Simulation summary

Q: What does r2SCAN with spin-orbit coupling give for Tl2HgSnTe4 [I-42m]?
A: The band gap calculated with r2SCAN including spin-orbit coupling is 0.17 eV and the topological bandgap Eg from r2SCAN is 0.00 eV.

Task: estimate the r2SCAN with spin-orbit coupling result for K3Tl3As2 [P-62m].
Answer: band gap calculated with r2SCAN including spin-orbit coupling 0.00 eV and topological bandgap Eg from r2SCAN 0.00 eV

Task: estimate the r2SCAN with spin-orbit coupling result for Tl2PdSe2 [Immm].
Answer: band gap calculated with r2SCAN including spin-orbit coupling 0.00 eV and topological bandgap Eg from r2SCAN 0.00 eV

Q: What does r2SCAN with spin-orbit coupling give for GeOsS [Pmn21]?
A: The band gap calculated with r2SCAN including spin-orbit coupling is 0.25 eV.

Q: What does r2SCAN with spin-orbit coupling give for BaInPbH [R3m]?
A: The band gap calculated with r2SCAN including spin-orbit coupling is 0.00 eV and the topological bandgap Eg from r2SCAN is 0.00 eV.